First-principles data

When K4 Nb2 S11 [Pca21, orthorhombic] is calculated with vdW-DF2, the cell volume is 1888 Å³ and the number of formula units Z is 4.
When Ba2 Hg1 In1 [Fm-3m, cubic] is calculated with DFT-LDA, the cell volume is 546.3 Å³ and the number of formula units Z is 4.
When Cs3 K2 Na1 Sb2 [P3m1, trigonal] is calculated with DFT (PBE), the cell volume is 383.6 Å³, the number of formula units Z is 1 and the volume per atom is 47.95 Å³.
We ran HSE06 hybrid DFT on Ba1 Ca4 Zn1 [P4/mmm, tetragonal] and found that its cell volume (6 atoms) is 244.3 Å³ and its volume per atom is 40.72 Å³.